First-principles data

Task: estimate the r2SCAN+U result for TiV<sub>4</sub>O<sub>12</sub> (space group P2<sub>1</sub>3, #198).
Answer: shear modulus 32 GPa and modulus of elasticity in tension 82 GPa